Within SCAN, H3O4P in P21/c is found to have a unit cell volume of 315.2 Å³ and a number of formula units Z of 4. Within PBEsol, Cd3SnTe4 in I-42m is found to have a unit cell volume of 588.0 Å³ and a number of formula units Z of 2.